Formula	Symmetry	System	measured	Method	Remark	Result
zircon-type lutetium phosphate	I4_1/amd, no. 141	at 16 gigapascals	LuPO4 (I41/amd) at ambient pressure: refractive index = 1.855 (at 589 nm, along c)	HSE06+BSE	doubtful	binding energy Eb of the lowest-energy direct exciton 2.711 eV; lowest dipole-allowed exciton energy 6.043 eV; refractive index at 589 nm including excitonic effects 1.881
CdH2F4	Fddd, no. 70	-	-	HSE06+BSE	-	binding energy Eb of the lowest-energy direct exciton 1.273 eV; refractive index at 589 nm including excitonic effects 1.538
Ca3HgF8	Pm-3m, no. 221	-	-	HSE06+BSE	-	binding energy Eb of the lowest-energy direct exciton 1.941 eV; refractive index at 589 nm including excitonic effects 1.606
M-type lutetium tantalate	C2/c, no. 15	-	-	HSE06+BSE	doubtful	binding energy Eb of the lowest-energy direct exciton 0.757 eV; lowest dipole-allowed exciton energy 5.236 eV; refractive index at 589 nm including excitonic effects 2.198